Within r2SCAN+rVV10, C12H10Br2CdN4S2 (C2/c) is found to have a distance to the next valence band of 0.09 eV.
Within r2SCAN+rVV10, CdH3SI3 (Pm) is found to have a distance to the next valence band of 0.00 eV.
Ba2CdZnSb2F2 (P-4m2) was studied in r2SCAN+rVV10, where its distance to the next valence band equals 0.00 eV.
C4N4S3 (Pbcn) was studied in r2SCAN+rVV10, where its distance to the next valence band equals 0.00 eV.
Within r²SCAN, Li3(N2H4)(BH4)3 (P21) is found to have a distance to the next valence band of 0.04 eV.
Within r2SCAN+rVV10, Fr2TlYI6 (Fm-3m) is found to have a distance to the next valence band of 0.43 eV.
SrThAs2 (R-3m) was studied in r2SCAN+rVV10, where its distance to the next valence band equals 0.00 eV.
CsRbCd2F6 (P4/mmm) was studied in r²SCAN, where its distance to the next valence band equals 0.00 eV.
RbMgVO4 (F-43m) was studied in r²SCAN, where its distance to the next valence band equals 0.00 eV.
Within r²SCAN, K3TlF4 (I4/mmm) is found to have a distance to the next valence band of 2.35 eV.
Within r²SCAN, TlPbO(AsO4) (C2/c) is found to have a distance to the next valence band of 0.00 eV.
Within r2SCAN+rVV10, C13H14ClN3O3 (P-1) is found to have a distance to the next valence band of 0.01 eV.